Simulation summary

## VNi₆Pt₅ [Immm]
DFT-r2SCAN results
cell volume per atom: 13 Å^3/atom

## VP₂O₇ [C2/c]
r2SCAN+U results
remark: the magnetic order is undecided
maximum atomic magnetic moment μ_max: 0.72 Bohr magnetons
μ_0M_s: 0.00 T
energy change from FM to the most stable non-FM ordering: 0.0 meV per magnetic atom

## YSc₂IrO₈ [Cmmm]
DFT-r2SCAN results
logarithmic derivative of the magnetic moment with respect to volume: 1.03
hydrostatic bulk modulus: 166 GPa

## Cu₃WO₆ [Pa-3]
r2SCAN+U results
net magnetization: 0.0 Bohr magnetons per atom

## BiTeSe [C2/m]
r2SCAN + spin-orbit coupling results
r²SCAN bandgap including SOC: 0.06 eV

## MnIrCoGe [F-43m], point defect Sn_Ge, x_Sn = 12.5%
PBEsol+DMFT results
largest lasting magnetic moment of any d shell in the paramagnetic regime: 3.584 Bohr magnetons
max. d-shell μ_inst: 3.734 Bohr magnetons

## IrGa₃ [Imm2]
DFT-r2SCAN results
real part of the dielectric function at 633 nm: 15
ε2 at 633 nm: 23

## Co₃Sb₄O₆F₆ [R3]
r2SCAN+U results
band-gap shift per unit pressure: 0.1 meV/GPa
theoretical V(dE_g/dV): -0.01 eV
theoretical logarithmic volume derivative of the minimum direct bandgap: -0.01 eV
logarithmic derivative of the magnetic moment with respect to volume: 0.02
hydrostatic bulk modulus: 70.8 GPa